When rhombohedral Ga5In3P2As6 (space group #160) is calculated with r2SCAN+rVV10, the unit-cell volume (hexagonal axes) is 1149 Å³ and the number of formula units Z is 3. We ran rVV10 on monoclinic Mo2SSeTe2 (space group #6) and found that its volume of the unit cell (6 atoms) is 140.5 Å³.